Calculated properties

intermetallic LaMgCu5 (space group Pnma)
functional: DFT-r2SCAN
ρλ product along the least favorable axis: 25.5 ×10⁻¹⁶ Ω m²

tantalum carbide/c-BN(110) contact
functional: r2SCAN with HSE06 band edges
remark: this method failed its lab check
electron Schottky barrier: 3.42 eV
hole Schottky barrier: 2.37 eV

Hf4Zr3Ti3Rh2 (space group R-3m), 1 + 1 superlattice
functional: SevenNet-0 (machine-learned potential)
atomic volume: 19.8 Å3/atom

(100) Cu2 O2 S2 Sr2 Zn1 surface (space group I4/mmm), slab thickness = 4.0 Å
functional: r2SCAN+D3(BJ)-ATM
VBM depth below vacuum: 1.97 eV

barium hafnium fluoride (Ba3HfF10) (space group Cmcm), native hafnium interstitial
functional: r2SCAN with HSE06 band edges
(4+/2+) transition level above the valence band: 5.60 eV
(4+/2+) transition level below the conduction band: 3.35 eV
(2+/+) double donor level above the valence band: 6.65 eV
(2+/+) double donor level below the conduction band: 2.30 eV

orthorhombic CuS
functional: DFT-r2SCAN
energy below which phonons contribute half of the electrical resistivity at 77 K: 5.8 meV

ordered Hg0.5Cd0.5Cl2 (space group C2/m)
functional: r2SCAN+rVV10 shifted to the HSE06 gap
threshold energy for direct absorption of 1 per micrometer: 4.13 eV
theoretical E_onset − Eg: 0.50 eV
threshold energy for direct absorption of 10 per micrometer: 4.71 eV
coefficient of direct absorption for 589 nm light: 0.00 per μm
ideal solar cell efficiency for a 0.5 μm thick absorber with direct absorption only: 0.0 %

CrFe2Ir (space group I-4m2)
functional: DFT-r2SCAN
shear modulus: 80.2 GPa
Young's modulus: 209 GPa
Poisson ratio (ν): 0.30
mass per unit volume: 11.4 g/cm3
bulk modulus (K): 178 GPa
Ranganathan–Ostoja-Starzewski anisotropy index: 1.3

(10-14) intermetallic Nb15Al3Sn2 surface (space group R32)
functional: DFT-r2SCAN
specific surface energy: 2.02 J/m²

silver calcium phosphide (Ag4CaP2) (space group R-3m)
functional: DFT-HSE06
atomic volume: 19.0 Å3/atom

intermetallic Mg2Ag5Ga4 (space group P-1)
functional: DFT-r2SCAN
average QTAIM charge of Mg: 1.57 e
average QTAIM charge of Ag: -0.43 e
average QTAIM charge of Ga: -0.25 e

intermetallic FePt6Zn (space group P4/mmm)
functional: DFT-r2SCAN
mass per unit volume: 18.23 g/cm3
decomposition energy ΔEd (compound minus competing phases): -12 meV per atom
cohesive energy: 5.37 eV/atom
DOS at EF: 0.77 per eV per atom